DFT results

the hexagonal SrAgP (11-20) surface (P63/mmc, hexagonal) (4.4 Å thick film) was studied in HISS, where its surface EA equals 2.58 eV.
karrooite (MgTi2O5) (Cmcm) was studied in r²SCAN, where its ρ equals 3.66 g/cm^3 and its cohesion energy equals 6.44 eV per atom. In the lab, it shows a density of 3.58 g/cm³.
Within r²SCAN, BaAg2O2 (I41/amd) is found to have a silver 4d occupation number per atom of 9.7, a DOS-weighted average of E − E_VBM over occupied Ag 4d states of -3.27 eV, a barium 5p occupation number per atom of 5.9, a DOS-weighted average of E − E_VBM over occupied Ba 5p states of -11.65 eV, an oxygen 2p occupation number per atom of 5.2 and a DOS-weighted average of E − E_VBM over occupied O 2p states of -2.48 eV.
rhombohedral Ti4BN3 (R-3m, rhombohedral) was studied in PET-OMAD-S (machine-learned potential), where its incompressibility equals 237 GPa.